Calculated properties

crystal & space group & case & theory & enthalpy of formation [eV atom⁻¹] & measured \\
\hline
AgInSe2 & R3m & - & r2SCAN+rVV10 & -0.41 & AgInSe2 (I-42d): formation enthalpy -241.8 kJ/mol \\
Cs3KH4 & Cmmm & - & r2SCAN+rVV10 & -0.28 & - \\
CaAl0.4Ga3.6O7 & #15 & randomly mixed alloy & r²SCAN & -2.41 & - \\
CrIrS (chromium iridium sulfide) & #63 & - & rVV10 & -0.34 & - \\